Simulation summary

Task: estimate the r2SCAN, from the Fermi surface result for Sb3Te2 (R-3m, no. 166).
Answer: mean plasma frequency in r2SCAN 5.18 eV